Simulation summary

Q: What does r2SCAN give for rhombohedral Sr3Pd7Cu2 (R-3m)?
A: The E above hull is 0.0 meV atom⁻¹, the E_coh is 4.02 eV per atom, the density of states at the Fermi level is 0.35 per eV per atom, the γ_bare is 9.8 mJ/(mol K²) and the ρ_calc is 8.35 g/cc.

Q: What does PBEsol+DMFT give for tetragonal NiCoS2 (P-4m2)?
A: The Sommerfeld coefficient γ is 15.904 mJ/(mol K²).

Task: estimate the r2SCAN result for trigonal BiMgRuO6 (P-31c).
Answer: entropy of lattice vibrations at 50 K 12.6 J/(mol K), entropy of lattice vibrations at 100 K 40.5 J/(mol K), entropy of lattice vibrations at 200 K 108.0 J/(mol K), entropy of lattice vibrations at 298 K 169.2 J/(mol K), entropy of lattice vibrations at 600 K 304.2 J/(mol K) and entropy of lattice vibrations at 1000 K 414.0 J/(mol K)

Task: estimate the r2SCAN result for tetragonal Sc3SiN (P4/mbm).
Answer: E above hull 66 meV atom⁻¹, E_coh 5.55 eV per atom, density of states at the Fermi level 0.60 per eV per atom, γ_bare 7.10 mJ/(mol K²) and ρ_calc 3.60 g/cc

Task: estimate the PBEsol+DMFT result for CsCl-type TaRu (under an applied pressure of 4.5 GPa).
Answer: Sommerfeld coefficient γ 9.438 mJ/(mol K²)

Q: What does r2SCAN+rVV10 give for tetragonal LaMg2Sb2 (I4/mmm)?
A: The E above hull is 105 meV atom⁻¹, the E_coh is 3.44 eV per atom, the density of states at the Fermi level is 0.33 per eV per atom, the γ_bare is 3.85 mJ/(mol K²), the ρ_calc is 5.35 g/cc and the SOC-corrected formation energy is -0.749 eV per atom.

Task: estimate the r2SCAN result for Y3Al (Pmmn).
Answer: E above hull 70 meV atom⁻¹, E_coh 4.17 eV per atom, density of states at the Fermi level 0.92 per eV per atom, γ_bare 8.72 mJ/(mol K²) and ρ_calc 4.43 g/cc

Q: What does r2SCAN give for tetragonal Zn9GaAl2 (P4/mmm)?
A: The E above hull is 48 meV atom⁻¹, the E_coh is 1.89 eV per atom, the density of states at the Fermi level is 0.29 per eV per atom, the γ_bare is 8.3 mJ/(mol K²) and the ρ_calc is 6.60 g/cc.

Task: estimate the PBEsol+DMFT result for trigonal Nb4Ti3Mo2 (P-3m1).
Answer: Sommerfeld coefficient γ 35.901 mJ/(mol K²)

Q: What does PBEsol+DMFT give for monoclinic Co2Ag2Cu(001) surface (C2/m) (d_slab = 16.6 Å)?
A: The Sommerfeld coefficient γ is 102.60 mJ/(mol K²).

Task: estimate the PBEsol+DMFT result for tetragonal TaRh2Ga(110) surface (P4/mmm) (d_slab = 4.1 Å).
Answer: Sommerfeld coefficient γ 7.276 mJ/(mol K²)

Task: estimate the r2SCAN result for y-YPS (Y2Si2O7).
Answer: CV at 50 K 22 J/(mol K), CV at 100 K 74 J/(mol K), CV at 200 K 146 J/(mol K), CV at 298 K 188 J/(mol K), CV at 600 K 242 J/(mol K) and CV at 1000 K 262 J/(mol K)

Q: What does r2SCAN give for orthorhombic Sr2Ga5Ge (Cmcm)?
A: The E above hull is 52 meV atom⁻¹, the E_coh is 3.19 eV per atom, the density of states at the Fermi level is 0.28 per eV per atom, the γ_bare is 5.28 mJ/(mol K²) and the ρ_calc is 5.49 g/cc.

Task: estimate the r2SCAN result for amorphous Mo46B34Al20 (remark: a learned potential made the glass).
Answer: vibrational entropy (300 K) 2.59 k_B per atom and zero-point vibrational energy (ZPVE) 60.2 meV atom⁻¹

Task: estimate the PBEsol+DMFT result for NiPS (P21/c).
Answer: Sommerfeld coefficient γ 5.205 mJ/(mol K²)

Task: estimate the r2SCAN result for monoclinic Sr6Au3N (P21/c).
Answer: E above hull 47 meV atom⁻¹, E_coh 3.25 eV per atom, density of states at the Fermi level 0.43 per eV per atom, γ_bare 10.1 mJ/(mol K²), ρ_calc 5.99 g/cc and SOC-corrected formation energy -0.669 eV per atom